{"formula": "C15 Co₂Zr", "sg": "Fd3̄m", "xc": "r2SCAN", "modulus of rigidity [GPa]": 76.0, "Young's modulus (Y) [GPa]": 198, "transverse contraction ratio": 0.30, "mass per unit volume [g/cc]": 8.29, "bulk modulus B [GPa]": 165, "universal anisotropy": 0.16, "experiment": "density = 8.46 g/cm³, bulk modulus = 153 GPa"}
{"formula": "Rb3AmO4", "sg": "P2/c", "xc": "r2SCAN", "mean atomic volume [Å3/atom]": 19.8}
{"formula": "Ba₂CuNpS₅", "sg": "Cmc2₁", "xc": "r2SCAN+rVV10", "electron mass parallel to the a-axis [m_0]": 2.4, "electron m* (∥ c) [m_0]": 19}
{"formula": "V3Si2C2N3", "sg": "R3m", "xc": "PBEsol+DMFT", "largest long-lived d-shell local moment in the paramagnetic state [Bohr magnetons]": 1.564, "largest instantaneous d-shell magnetic moment [Bohr magnetons]": 2.262, "quasi-particle mass in units of the bare band mass": 2.785}
{"formula": "C₁₆H₁₆Se₂", "sg": "P2₁/c", "xc": "r2SCAN with spin–orbit coupling", "energy separation of the spin-split valence bands [meV]": 0.00, "linear-in-k valence-band spin-splitting parameter [eV Å]": 0.00, "energy separation of the spin-split conduction bands [meV]": 0.00, "coefficient α of the linear-in-k spin splitting in the conduction band [eV Å]": 0.00}
{"formula": "AgBiF₄", "sg": "P4/mmm", "case": "electrons", "xc": "HSE06 with spin–orbit coupling", "maximum PF/τ at 300 K [×10¹⁰ W/(m K² s)]": 3.3, "maximum PF/τ at 600 K [×10¹⁰ W/(m K² s)]": 9.0, "maximum PF/τ at 900 K [×10¹⁰ W/(m K² s)]": 16}
{"formula": "Ba₃Hf₂O₉Pb", "sg": "P3̄m1", "xc": "HSE06", "computed band-gap energy [eV]": 4.48}
{"formula": "Al₂FeIr₃", "sg": "P3̄m1", "xc": "r2SCAN", "a-axis length [angstrom]": 4.245, "c-axis lattice parameter [angstrom]": 5.181, "mass per unit volume [g/cc]": 14.10, "average nearest-neighbor distance ⟨d_NN⟩ [angstrom]": 2.587, "Fe–neighbour distance averaged over the 8 closest atoms [angstrom]": 2.598}
{"formula": "NaICl4", "sg": "C2/c", "xc": "r2SCAN+rVV10", "E_exfol [meV Å⁻²]": 6.7, "exfoliation energy E_exf [meV per atom]": 28, "exfoliation energy of the unrelaxed monolayer [meV Å⁻²]": 9.1, "exfoliation energy relative to a lower-energy bulk stacking [meV Å⁻²]": 7.1}
{"formula": "As₂La₆PtSe₃", "sg": "C2/m", "xc": "r2SCAN+rVV10", "average Bader charge of La [e]": 1.61, "average Bader charge of Pt [e]": -1.87, "average Bader charge of As [e]": -1.77, "average Bader charge of Se [e]": -1.42}
{"formula": "CoLa₄Rh", "sg": "C2/m", "xc": "r2SCAN", "La 5d partial density of states at the Fermi level per eV per La atom": 0.98, "La 4f partial density of states at the Fermi level per eV per La atom": 0.084, "Co 3d partial density of states at the Fermi level per eV per Co atom": 0.20, "Rh 4d partial density of states at the Fermi level per eV per Rh atom": 0.099}
{"formula": "NiCu3", "sg": "Cmmm", "xc": "r2SCAN", "real part of the dielectric function at 633 nm": -13, "ε″(633 nm)": 18}
{"formula": "nickel gallium sulfide", "sg": "C2/m", "case": "-4.5% biaxial strain parallel to (001)", "xc": "HSE06+D3(BJ)", "largest atomic spin magnetic moment [Bohr magnetons]": 1.426}
{"formula": "InNi₅P", "sg": "P4/mmm", "xc": "r2SCAN", "average DOS within approximately ±0.2 eV of the Fermi level [states/eV per atom]": 0.209}
{"formula": "Ni₂SnU₂", "sg": "P4/mbm", "xc": "r2SCAN", "U 6d partial density of states at the Fermi level per eV per U atom": 0.46, "U 5f partial density of states at the Fermi level per eV per U atom": 1.09, "Ni 3d partial density of states at the Fermi level per eV per Ni atom": 0.22, "Sn 5s partial density of states at the Fermi level per eV per Sn atom": 0.013, "Sn 5p partial density of states at the Fermi level per eV per Sn atom": 0.17}
{"formula": "EuNiO3", "sg": "Pnma", "xc": "r2SCAN+U", "average Bader charge of Eu [e]": 2.08, "average Bader charge of Ni [e]": 1.44, "average Bader charge of O [e]": -1.17}
{"formula": "Al₄B₁₄Ba₆O₃₃", "sg": "P1̄", "xc": "optB86b-vdW", "a-axis length [angstrom]": 7.034, "length of lattice vector b [angstrom]": 13.881, "c-axis lattice parameter [angstrom]": 14.748, "α [°]": 86.31, "∠(a, c) [°]": 89.08, "γ [°]": 83.33}
{"formula": "indium gallium zinc oxide", "sg": "Imma", "xc": "SevenNet-l3i5 (machine-learned potential)", "formation energy from the elements [eV per atom]": -1.62}
{"formula": "ReIn2H5", "sg": "I4mm", "xc": "r2SCAN+rVV10", "nearest-neighbour Re–H distance [angstrom]": 1.67, "nearest-neighbour In–H distance [angstrom]": 2.51}
{"formula": "BaPt2Sn2", "sg": "P21/m", "case": "(010) surface, ending in BaPt2Sn2 over BaPt2Sn2", "xc": "r2SCAN", "outward relaxation of surface Ba atoms relative to the slab center [angstrom]": 0.05}
{"formula": "Mo₂ReTe₈Ti", "sg": "Pmm2", "xc": "r2SCAN", "remark": "doubtful: it includes the strain energy of another functional's geometry", "formation energy from the elements [eV per atom]": -0.27}
{"formula": "AgTaO3", "sg": "R-3c", "case": "electrons", "xc": "HSE06 with spin–orbit coupling", "thermoelectric power (TEP) at 300 K with doping of 1e+18 per cubic centimetre [μV/K]": -588, "thermoelectric power (TEP) at 300 K with doping of 1e+19 per cubic centimetre [μV/K]": -392, "thermoelectric power (TEP) at 300 K with doping of 1e+20 per cubic centimetre [μV/K]": -207, "thermoelectric power (TEP) at 300 K with doping of 1e+21 per cubic centimetre [μV/K]": -68}
{"formula": "BaTiO3/Ba0.5Ca0.5HfO3 on Ba0.5Ca0.5HfO3(001)", "xc": "a dielectric-dependent hybrid with spin–orbit coupling", "remark": "this method failed a lab check: barrier for electrons", "conduction-band offset (second layer minus the first layer) [eV]": 2.199}
{"formula": "Ba₃O₉ScZr₂", "sg": "P3̄m1", "case": "Ca-on-Ba substitution (site 2 of 2), site fraction 1/6", "xc": "r2SCAN", "average DOS within approximately ±0.4 eV of the Fermi level [states/eV per atom]": 0.666}
{"formula": "anatase titanium dioxide", "sg": "I4₁/amd", "case": "F-on-O substitution adjacent to a Ti monovacancy", "xc": "HSE06", "remark": "the host may rearrange around F_O–v_Ti(+1)", "defect magnetic moment μ in the q = +1 state [Bohr magnetons]": 2}
{"formula": "BiInS₃", "sg": "Pnma", "xc": "r2SCAN+rVV10", "mean atomic volume [Å3/atom]": 23.9}
{"formula": "As₂BaSb", "sg": "C2/m", "xc": "PBEsol", "remark": "without LO-TO splitting", "ω_max(Γ) [cm-1]": 228}
{"formula": "LaO₁₂Sr₃Ta₃", "sg": "R3m", "case": "holes", "xc": "HSE06 with spin–orbit coupling", "maximum PF/τ at 300 K [×10¹⁰ W/(m K² s)]": 12, "maximum PF/τ at 600 K [×10¹⁰ W/(m K² s)]": 26, "maximum PF/τ at 900 K [×10¹⁰ W/(m K² s)]": 32}
{"formula": "amorphous Hf₂Si₂N₂O₅", "case": "Ge-on-Si substitution, mean across sites", "xc": "HSE06", "remark": "this method missed its lab check in oxides; a learned potential made the glass; only 3 of 6 sites gave a value", "ε_vert(+1→0) − E_VBM [eV]": 1.80, "vertical charge transition level below the CBM, charge +1 to 0 [eV]": 2.49}
{"formula": "As₃Ga₂In", "sg": "Cc", "case": "calculated at 300 K", "xc": "r2SCAN+rVV10", "cubic-to-harmonic force ratio in percent at classical thermal displacements": 17, "four-phonon scattering as a percentage of all scattering of heat-carrying phonons": 10, "percentage contribution of tunneling to thermal conductivity": 1}
{"formula": "Ca2Pt4InAl3", "sg": "P-4m2", "xc": "r2SCAN", "density of states at the Fermi level with spin-orbit coupling [per eV per atom]": 0.41}
{"formula": "ScPt2B", "sg": "P6222", "xc": "r2SCAN", "mean atomic volume [Å3/atom]": 15.1}